DFT results

We ran r2SCAN meta-GGA on ScPtZn in Cmcm and found that its bare intraband plasma frequency ħω_p is 4.96 eV, its smallest principal Drude plasma energy ħω_p is 3.85 eV, its energy of the lowest-lying plasmon is 13.17 eV, its −Re(ε)/Im(ε) at a wavelength of 633 nm is 0.32, its α_s (opaque sample) is 42 % and its visible light transmittance of a 10 nm film is 38 %.
When wolframite-type ScTaO4 (temperature: 300) is calculated with r2SCAN meta-GGA, the lattice thermal conductivity along [001] at 300 K obtained by solving the BTE with r2SCAN force constants is 11.87 W/m·K.
We ran SCAN on In2CoNiSn2 in R3m and found that its calculated energy band gap is 0.0 eV.
When TiNiRhGa in I-4m2 is calculated with r2SCAN meta-GGA, the average QTAIM charge of Ti is 1.44 e, the average QTAIM charge of Ni is -0.46 e, the average QTAIM charge of Rh is -1.10 e and the average QTAIM charge of Ga is 0.11 e.